Computed values

When KBa2Sr2Ca2H5S4 (Ccce) is calculated with r²SCAN, the total spin moment is 0.00 μB per formula unit.

When trigonal Lu2Pt (P-3m1) is calculated with r²SCAN, the total spin moment is 0.00 μB per formula unit.

When CaTaNbO6 (P3) is calculated with r2SCANh, the total spin moment is 0.00 μB per formula unit.

We ran r2SCANh on hexagonal NaAc3SnS7 (P6_3) and found that its total spin moment is 0.00 μB per formula unit.